First-principles data

HSE with exact exchange tuned to Koopmans' condition for each design gives a single hole in the corundum polymorph of Ga$_2$O$_3$ subjected to +3% and −1.8% strains a self-trapping energy of 0.672 eV, a hopping barrier of 0.0995 eV, an optical depth of 2.28 eV and an energy left once the hole has gone of 0.000 eV.